DFT results

Crystal & Space group & System & Theory & Remark & Result \\
\hline
Ba1 Ca1 O6 Zr2 & Imm2, no. 44 & - & r²SCAN & - & density 5.42 g/cm³; energy above competing phases 44 meV/atom; cohesive energy 6.81 eV/atom \\
Ni$_2$Co$_2$Ir & P4/m, no. 83 & periodic 1/1 multilayer & GGA-PBEsol & - & density 12.68 g/cm³; mean distance to the nearest neighbour 2.468 Å; lattice constant a 5.581 Å; lattice constant c 3.594 Å; mean distance from Ni to its 12 nearest neighbours 2.510 Å; mean distance from Co to its 12 nearest neighbours 2.510 Å \\
MoMnO$_6$ & Pc, no. 7 & - & r²SCAN & - & density 4.35 g/cm³; energy above competing phases 296 meV/atom; cohesive energy 4.73 eV/atom; states at Fermi level 0.24 per eV per atom \\
NiAs-type SnIr & P6$_3$/mmc, no. 194 & - & r²SCAN & - & density 13.30 g/cm³; energy above competing phases -20 meV/atom; cohesive energy 5.45 eV/atom; states at Fermi level 0.37 per eV per atom \\
In$_4$Pd$_3$La$_2$ & Pnma, no. 62 & - & r²SCAN & - & density 8.47 g/cm³; energy above competing phases -12 meV/atom; cohesive energy 4.11 eV/atom; states at Fermi level 0.43 per eV per atom \\
AlZnPtRh & P4mm, no. 99 & - & r²SCAN & elastically unstable & density 11.8 g/cm³ \\
TiGe2F9 & P-1 & - & r²SCAN & - & density 2.96 g/cm³; cohesive energy 4.53 eV/atom \\
melt-quenched amorphous Ge$_9$As$_{27}$Te$_{64}$ & - & - & a learned potential & - & density 5.359 g/cm³; number density 29.763 atoms/nm³; mean coordination 2.579 \\
Sc$_2$IF$_5$ & P4/mbm, no. 127 & - & r²SCAN & - & density 3.03 g/cm³; energy above competing phases 26 meV/atom; cohesive energy 5.48 eV/atom \\
Sb$_{16}$Te$_5$Se & P2/m, no. 10 & - & r²SCAN+rVV10 & - & density 6.416 g/cm³; mean distance to the nearest neighbour 2.963 Å; lattice constant a 7.433 Å; lattice constant b 4.307 Å; lattice constant c 21.68 Å; β of the conventional cell 96.39 ° \\
Ga$_2$Ge$_2$O$_7$ & C2/c, no. 15 & - & r²SCAN & - & density 4.98 g/cm³; energy above competing phases 36 meV/atom; cohesive energy 4.93 eV/atom \\
TiGaScMgO$_6$ & R3, no. 146 & - & r²SCAN & - & density 4.50 g/cm³; energy above competing phases 46 meV/atom; cohesive energy 6.10 eV/atom \\